Computed values

r2SCAN predicts that monoclinic Pd6Ni2Ti (#12) has a distance to the convex hull of 83 meV/atom, a cohesive energy of the solid of 4.54 eV/atom, an electronic density of states at the Fermi level N(E_F) of 0.80 per eV per atom, an unenhanced Sommerfeld coefficient γ of 17.10 mJ/(mol K²) and a density ρ of 10.57 g/cc. r2SCAN predicts that hexagonal Al12Rh4Sr3 (#194) has a distance to the convex hull of 0.0 meV/atom, a cohesive energy of the solid of 4.39 eV/atom, an electronic density of states at the Fermi level N(E_F) of 0.27 per eV per atom, an unenhanced Sommerfeld coefficient γ of 12.2 mJ/(mol K²) and a density ρ of 4.95 g/cc. r2SCAN gives V2WCr3 (Cmmm) a distance to the convex hull of 80 meV/atom, a cohesive energy of the solid of 4.58 eV/atom, an electronic density of states at the Fermi level N(E_F) of 0.73 per eV per atom, an unenhanced Sommerfeld coefficient γ of 10.38 mJ/(mol K²), a density ρ of 9.38 g/cc and a formation energy per atom including spin-orbit coupling of 0.053 eV/atom. r2SCAN gives cubic Sn12Ga4Ba (#204) a distance to the convex hull of 120 meV/atom, a cohesive energy of the solid of 3.12 eV/atom, an electronic density of states at the Fermi level N(E_F) of 0.47 per eV per atom, an unenhanced Sommerfeld coefficient γ of 18.9 mJ/(mol K²), a density ρ of 6.50 g/cc and a formation energy per atom including spin-orbit coupling of -0.028 eV/atom. r2SCAN gives LaPt2Sb (Pnma) a distance to the convex hull of 76 meV/atom, a cohesive energy of the solid of 5.49 eV/atom, an electronic density of states at the Fermi level N(E_F) of 0.16 per eV per atom, an unenhanced Sommerfeld coefficient γ of 1.48 mJ/(mol K²), a density ρ of 12.07 g/cc and a formation energy per atom including spin-orbit coupling of -0.981 eV/atom. r2SCAN gives orthorhombic Au2Pd5Sc (#55) a distance to the convex hull of 3 meV/atom, a cohesive energy of the solid of 4.43 eV/atom, an electronic density of states at the Fermi level N(E_F) of 0.27 per eV per atom, an unenhanced Sommerfeld coefficient γ of 5.12 mJ/(mol K²), a density ρ of 12.66 g/cc and a formation energy per atom including spin-orbit coupling of -0.516 eV/atom. r2SCAN predicts that tetragonal Ga3Zn4AgBa2 (#115) has a distance to the convex hull of 41 meV/atom, a cohesive energy of the solid of 2.47 eV/atom, an electronic density of states at the Fermi level N(E_F) of 0.38 per eV per atom, an unenhanced Sommerfeld coefficient γ of 8.9 mJ/(mol K²) and a density ρ of 6.38 g/cc. r2SCAN gives Mn5GaSe8 (F-43m) a distance to the convex hull of 32 meV/atom, a cohesive energy of the solid of 3.59 eV/atom, an electronic density of states at the Fermi level N(E_F) of 0.32 per eV per atom, an unenhanced Sommerfeld coefficient γ of 10.5 mJ/(mol K²) and a density ρ of 5.23 g/cc. r2SCAN gives monoclinic PaMnO5 (#15) a distance to the convex hull of 202 meV/atom, a cohesive energy of the solid of 5.99 eV/atom, an electronic density of states at the Fermi level N(E_F) of 0.53 per eV per atom, an unenhanced Sommerfeld coefficient γ of 8.68 mJ/(mol K²), a density ρ of 6.82 g/cc and a formation energy per atom including spin-orbit coupling of -2.605 eV/atom. r2SCAN gives tetragonal Zn4Cu2Hf (#139) a distance to the convex hull of 82 meV/atom, a cohesive energy of the solid of 2.98 eV/atom, an electronic density of states at the Fermi level N(E_F) of 0.43 per eV per atom, an unenhanced Sommerfeld coefficient γ of 7.14 mJ/(mol K²), a density ρ of 9.55 g/cc and a formation energy per atom including spin-orbit coupling of -0.120 eV/atom. r2SCAN+rVV10 gives Fe2Te (P-3m1) a distance to the convex hull of 67 meV/atom, a cohesive energy of the solid of 4.12 eV/atom, an electronic density of states at the Fermi level N(E_F) of 0.45 per eV per atom, an unenhanced Sommerfeld coefficient γ of 3.18 mJ/(mol K²), a density ρ of 6.96 g/cc and a formation energy per atom including spin-orbit coupling of 0.004 eV/atom. r2SCAN predicts that PdCu2AgAu (C2/m) has a distance to the convex hull of 74 meV/atom, a cohesive energy of the solid of 3.68 eV/atom, an electronic density of states at the Fermi level N(E_F) of 0.29 per eV per atom, an unenhanced Sommerfeld coefficient γ of 3.40 mJ/(mol K²), a density ρ of 12.26 g/cc and a formation energy per atom including spin-orbit coupling of -0.045 eV/atom. r2SCAN gives tetragonal Bi4GaPd15 (#123) a distance to the convex hull of 20 meV/atom, a cohesive energy of the solid of 3.95 eV/atom, an electronic density of states at the Fermi level N(E_F) of 0.61 per eV per atom, an unenhanced Sommerfeld coefficient γ of 28.6 mJ/(mol K²), a density ρ of 12.42 g/cc and a formation energy per atom including spin-orbit coupling of -0.230 eV/atom. r2SCAN predicts that tetragonal In2CuRh4Cr (#123) has a distance to the convex hull of 28 meV/atom, a cohesive energy of the solid of 4.53 eV/atom, an electronic density of states at the Fermi level N(E_F) of 0.53 per eV per atom, an unenhanced Sommerfeld coefficient γ of 9.92 mJ/(mol K²) and a density ρ of 10.57 g/cc. r2SCAN gives Nb2CoPt9 (P4/mmm) a distance to the convex hull of 16 meV/atom, a cohesive energy of the solid of 6.25 eV/atom, an electronic density of states at the Fermi level N(E_F) of 0.35 per eV per atom, an unenhanced Sommerfeld coefficient γ of 9.8 mJ/(mol K²), a density ρ of 18.08 g/cc and a formation energy per atom including spin-orbit coupling of -0.499 eV/atom. r2SCAN gives NbV2Mo2 (R-3m) a distance to the convex hull of 32 meV/atom, a cohesive energy of the solid of 5.50 eV/atom, an electronic density of states at the Fermi level N(E_F) of 0.76 per eV per atom, an unenhanced Sommerfeld coefficient γ of 8.95 mJ/(mol K²) and a density ρ of 8.50 g/cc.